crystal, space group, method, remark, total magnetic moment [μB per formula unit]
TaLuSr2O6, Fm-3m, r²SCANh, -, 0.00
TiNb12Se25, R3m, r²SCAN+rVV10, the magnetic order is undecided, 3.74
EuTa3N5, Cmcm, r2SCAN, -, 6.45
InBi3Te6, R3m, r²SCANh, -, 0.00
NbFeTe5, P2_1/m, r²SCAN+rVV10, -, 0.00
Tc4Mn3CaO12, Im-3, r²SCAN+U, -, 0.00
Ir5FeMn3Sc, I4_1md, PBE, -, 0.00
CaMg2InN3, P3m1, r2SCAN, -, 0.00
CuFe2Nb3, P4/mmm, PBEsol, another spin order may be lower, 1.84
Mn2La3O7, Cmcm, PBE+U, another spin order may be lower, 9.0
rutile NiO2, -, rVV10+SOC, -, 0.47
UP4S12, I4_1/a, r²SCAN+rVV10, -, 2.00